Computed values

DFT (r2SCAN) run on Sr₄IrGa₃ [Pmm2] finished: volume of the conventional unit cell (8 atoms) = 237.3 Å³
DFT (r2SCAN) run on Zn₂SnSiAs₄ [I-4] finished: volume of the conventional unit cell (16 atoms) = 373.1 Å³
rev-vdW-DF2 run on Pb₂BiNbO₆ [Pmm2] finished: unit-cell volume = 169.8 Å³, number of formula units Z = 1
r2SCAN+D3(BJ) run on Ga5AlP3Sb3 [P3m1] finished: unit cell volume (12 atoms) = 288.8 Å³
HSE12s run on In₃Ge₂Bi₂ [C2/m] finished: conventional cell volume = 396.0 Å³, number of atoms in the cell = 14, volume per atom = 28.28 Å³
SevenNet-0 (machine-learned potential) run on LiInTe₂ [R3m] finished: unit cell volume (hexagonal axes) = 400.1 Å³, number of atoms in the cell = 12
r2SCAN+rVV10 run on RaAs₂O₆ [C2] finished: conventional cell volume (54 atoms) = 821.3 Å³
DFT (PBEsol) run on SnC [P4₂/mnm] finished: unit cell volume (Z = 4) = 133.2 Å³, volume per atom = 16.65 Å³
DFT (r2SCAN) run on Rh2PdAl3 [P4/mmm] finished: volume of the conventional unit cell = 81.48 Å³, number of formula units Z = 1, volume per atom = 13.58 Å³
DFT (r2SCAN) run on Ta2NbSb [Ama2] finished: unit cell volume (16 atoms) = 293.3 Å³
vdW-DF-C09 run on TaSSe [P63mc] finished: unit cell volume = 119.4 Å³, number of atoms in the cell = 6
GFN1-xTB (tight binding) run on BAs [P-6m2] finished: unit-cell volume (Z = 2) = 69.43 Å³, volume per atom = 17.36 Å³
hybrid DFT (HSE06) run on W₃C₂ [R-3c] finished: unit-cell volume (hexagonal axes, 30 atoms) = 346.8 Å³, volume per atom = 11.56 Å³
DFT (r2SCAN) run on Rb₂SiS₃ [C2/m] finished: volume of the unit cell (24 atoms) = 720.7 Å³
DFT (r2SCAN) run on K₂SnCl₂F₄ [I4/mmm] finished: unit cell volume = 418.5 Å³, number of atoms in the cell = 18
SevenNet-l3i5 (machine-learned potential) run on Sn₂CSi [P3m1] finished: cell volume (4 atoms) = 87.15 Å³, volume per atom = 21.79 Å³